Calculated properties

According to PET-OMat-S (machine-learned potential), SnFe2V [Fm-3m] (remark: not the ground state) has a volume of the conventional unit cell (16 atoms) of 214.6 Å³.